Computed values

orthorhombic cesium lead bromide (#62)
functional: r2SCAN+rVV10
vibrational free energy (50 K): 9 meV/atom
vibrational free energy (100 K): -4 meV/atom
vibrational free energy (200 K): -45 meV/atom
vibrational free energy (298 K): -98 meV/atom
vibrational free energy (600 K): -307 meV/atom
vibrational free energy (1000 K): -643 meV/atom

NiCu2Al3 (#123)
functional: r2SCAN
nearest neighbours (Ni–Al): 2.48 Å
nearest neighbours (Cu–Al): 2.55 Å

Cu(100) (Fm-3m) on a ZnSe(100) (F-43m) substrate
functional: r2SCAN+rVV10
shortest distance across: 2.39 Å
interface dipole: -1.74 eV

Ba2Rh (#164)
functional: r2SCAN+rVV10
nearest neighbours (Ba–Rh): 3.03 Å

Ag–Ge–Sb–Se glass (7 at.% Ag, 7 at.% Ge, 25 at.% Sb and 61 at.% Se)
functional: r2SCAN+rVV10
remark: a learned potential made the glass
density: 5.20 g/cm³

rock salt iron(II) oxide, lattice parameters and atomic positions from r2SCAN+U
functional: G0W0@r2SCAN+U
calculated band gap: 1.91 eV

Au6Sn2Sb (#12)
functional: r2SCAN
interband ε2 (0.5 eV): 116
interband ε2 (0.75 eV): 83
interband ε2 (1 eV): 56
interband ε2 (1.25 eV): 41
interband ε2 (1.5 eV): 32
interband ε2 (2 eV): 23

Ti3Ge (Pmmn)
functional: r2SCAN
resistivity times mean free path along worst axis: 27.6 ×10⁻¹⁶ Ω m²

Ti3Mo2C3N2 (#194)
functional: r2SCAN
shear modulus: 223 GPa
Young's modulus: 541 GPa

Ag2Co3(P2O7)2 (P-1)
functional: r2SCAN+U and HSE06
electronic permittivity: 3.15
ionic permittivity: 5.36
refractive index: 1.77
birefringence: 0.022
reflectance below the gap: 0.078
electronic polarisability: 26.2 Å³ per formula unit

DyZnPO (R-3m), (0001) surface, ending in Zn over P, from the bulk band edges
functional: r2SCAN
remark: 4f levels left out
surface ionization energy: 4.37 eV

ordered CuIn0.5Al0.5Te2 (#82), Cu on the In site (Cu_{In}), growth conditions giving the lowest defect formation energy
functional: r2SCAN+rVV10 with HSE06 band edges
formation energy with Fermi level at valence band top (charge 0): 0.99 eV
formation energy with Fermi level at valence band top (charge -1): 1.14 eV
formation energy with Fermi level at valence band top (charge -2): 1.64 eV

MgCrP2O7 (#2)
functional: r2SCAN+U
magnetic moment: 0.36 μB per atom

cubic indium(III) oxide, F interstitial adjacent to a vacancy on the In sublattice (F_{i}–V_{In})
functional: r2SCAN
remark: v_In–F_i(-2) can rearrange into a lower defect; the host may rearrange around v_In–F_i(-2); v_In–F_i(-4) may not be converged; v_In–F_i can rearrange into a lower defect; at or just beyond a band edge in HSE06
transition level above valence band (-2/-4): 1.91 eV

GdAgZnP2 (#156)
functional: r2SCAN
electron effective mass: 0.51 electron masses

Sc6CoRh2 (#69)
functional: r2SCAN
mean Bader basin volume (Sc): 14.8 Å³
mean Bader basin volume (Co): 26.2 Å³
mean Bader basin volume (Rh): 30.4 Å³

CoTe5 (#10), pressurized to 3 GPa
functional: LDA
volume: 26.0 Å³ per atom

Zr5In2Ge2 (Cmce)
functional: r2SCAN
permittivity at 633 nm (ε1): 4.2
permittivity at 633 nm (ε2): 19

CuGaSTe (#164)
functional: r2SCAN+D3(BJ)
density of states within about 0.2 eV of the Fermi level: 0.619 states/eV per atom

Mg2VN3 (#36), Mg self-interstitial (Mg_{i})
functional: r2SCAN with HSE06 band edges
remark: further charges may be stable
emission width at 300 K (hole capture at charge +1): 0.45 eV

Sc2In3GaN6 (#12)
functional: r2SCAN
calculated smallest direct gap: 2.299 eV

Zr3Cu2Al4 (#12)
functional: r2SCAN
volume: 17.2 Å³ per atom

EuCd2 (Imma)
functional: r2SCAN
resistivity times mean free path along worst axis: 32.5 ×10⁻¹⁶ Ω m²

Mg3Rh4Sn (#123)
functional: r2SCAN
remark: metallic, and in good metals electrons carry most of the heat
bulk over shear modulus: 1.78
longitudinal sound speed: 5.55 km/s
transverse sound speed: 3.14 km/s
mean sound speed: 3.50 km/s
Debye temperature: 421 K
minimum lattice thermal conductivity: 1.1 W/(m K)

AuRu(SO4)2 (#2)
functional: r2SCAN
energy above hull: 33 meV/atom
cohesive energy: 4.25 eV/atom
density: 4.92 g/cm³
formation energy with spin-orbit coupling: -1.044 eV/atom

Ca4AsPO (#107), substitutional Co impurity at the Ca site (Co_{Ca}), 4b site (0, 0.5, 0.17)
functional: HSE06
transition level above valence band (0/-1): 1.18 eV
transition level below conduction band (0/-1): 0.85 eV

TiPdCuIn (F-43m)
functional: PET-OMat-S (machine-learned potential)
volume: 16.1 Å³ per atom

Ti2Ru6B (Fm-3m)
functional: SevenNet-0 (machine-learned potential)
volume: 13.8 Å³ per atom

CsAgBaCl4 (#11)
functional: r2SCAN+rVV10
nearest neighbours (Ag–Cl): 2.47 Å
nearest neighbours (Ba–Cl): 3.08 Å
nearest neighbours (Cs–Cl): 3.38 Å

ordered Mg0.5Zn0.5Ni2 (#216)
functional: r2SCAN
mean Bader basin volume (Mg): 5.3 Å³
mean Bader basin volume (Ni): 13.6 Å³
mean Bader basin volume (Zn): 13.6 Å³

Sc2SbS (#62)
functional: r2SCAN
formation energy: -1.64 eV per atom

Ba3Bi2ThO9 (P-3m1)
functional: r2SCAN
formation energy: -2.50 eV per atom